Simulation summary

compound; symmetry; method; position of the strongest Raman peak [cm-1]; percentage of the total Raman spectral area in the strongest line; Raman scattering efficiency S of the strongest mode [×10⁻⁹ per cm per sr]; Raman scattering efficiency integrated over the whole spectrum [×10⁻⁹ per cm per sr]; mean optical dielectric constant
Rb2(OH)Br; P21/m; r2SCAN+rVV10 and r2SCAN; 3750; 54; 33; 61; 2.46
Ba₃ZnTiWO₉; P6₃mc; r2SCAN; 826; 32; 260; 820; 4.36